Computed values

At the r²SCAN level, AlB$_{3}$N$_{4}$ (P$\bar{4}$3m) shows a unit cell volume of 55.89 Å³ and a number of formula units Z of 1.

At the r²SCAN level, Li$_{10}$Sc$_{3}$TeBr$_{17}$ (I4/mcm) shows a unit cell volume of 3095 Å³, a number of formula units Z of 4 and a volume per atom of 24.96 Å³.

According to SevenNet-0 (machine-learned potential), MnPdTe (R3m) has a unit cell volume (hexagonal axes) of 188.7 Å³, a number of formula units Z of 3 and a volume per atom of 20.97 Å³.

According to PBE+D3(BJ), AlNbP2Cl2 (P2/m) has a unit cell volume of 114.0 Å³, a number of atoms in the cell of 6 and a volume per atom of 19.00 Å³.

According to r²SCAN, TaMnGe (P$\bar{6}$2m) has a unit cell volume of 134.9 Å³ and a number of atoms in the cell of 9.

According to MACE-MPA-0 (a learned potential that was trained on PBE), at its own relaxed structure and not DFT's, eta-TiNi$_{3}$ has a unit cell volume (16 atoms) of 188.6 Å³.

According to LAK, marcasite-type OsAs$_{2}$ has a unit cell volume of 105.3 Å³, a number of atoms in the cell of 6 and a volume per atom of 17.56 Å³.

At the r²SCAN level, HgTe (P6$_{3}$/mmc) (remark: doubtful: it relaxed to a cell whose proportions differ from the given one's by over 8%) shows a unit cell volume (Z = 2) of 146.2 Å³ and a volume per atom of 36.54 Å³.

According to SevenNet-l3i5 (machine-learned potential), ScIr2Co (P4/mmm) has a unit cell volume of 59.16 Å³ and a number of formula units Z of 1.

At the r²SCAN level, RbAu$_{2}$PSe$_{4}$ (I222) shows a unit cell volume of 475.0 Å³ and a number of formula units Z of 2.

According to GGA-PBEsol, Ba$_{2}$NCl (R$\bar{3}$m) has a unit cell volume (hexagonal axes) of 323.5 Å³, a number of atoms in the cell of 12 and a volume per atom of 26.96 Å³.

According to LDA, Ti$_{3}$S$_{2}$Se$_{4}$ (P$\bar{3}$m1) has a unit cell volume (Z = 1) of 174.0 Å³.